With PBEsol, we obtain for tetragonal Ag5 Li1 O8 Sb2 [P-4, No. 81] (remark: doubtful: the cell and its end members may not have kept one structure) a mixing energy relative to Ag3SbO4 and Li3SbO4 in the P-43n structure of -0.378 meV per atom.